DFT results

r2SCAN with spin-orbit coupling predicts that La2NiIrSi2 (Imm2) has a mean spin splitting at the Fermi level in r2SCAN of 122 meV. r2SCAN with spin-orbit coupling gives Pt2H (Cmm2) a mean spin splitting at the Fermi level in r2SCAN of 85 meV.